DFT results

r2SCAN+U shifted to the HSE06 gap predicts that VHfF6 (Fm-3m, #225) has an onset of direct absorption at 10 per μm of 4.28 eV, a direct absorption at 589 nm of 0.00 per μm and an efficiency of an ideal solar cell 0.5 μm thick by direct absorption of 0.0 %.